InLiS (#123) was studied in AM05, where its cell volume equals 66.06 Å³ and its number of atoms in the cell equals 3.
Mg3Au2Zn7 (#166) was studied in r²SCAN, where its cell volume (hexagonal axes) equals 591.8 Å³ and its number of atoms in the cell equals 36.
Within r²SCAN, LaGaO2 (#4) is found to have a volume of the unit cell of 1325 Å³ and a number of atoms in the cell of 80.
Lu2WO6 (Fddd) was studied in r²SCAN, where its volume of the conventional unit cell (72 atoms) equals 1034 Å³.
Within GGA-PBE, NbW (#166) is found to have a unit cell volume (hexagonal axes) of 406.6 Å³ and a number of atoms in the cell of 24.
Cs2AgAlAs2 (Ibam) was studied in r2SCAN+rVV10, where its cell volume V (Z = 4) equals 685.2 Å³.
thorium dicarbide (#139) was studied in GGA-PBEsol, where its cell volume equals 89.46 Å³ and its number of atoms in the cell equals 6.
Within PET-OMat-S (machine-learned potential), Nb4V2Mo3 (#164) is found to have a cell volume V (Z = 1) of 147.2 Å³ and a volume per atom of 16.35 Å³.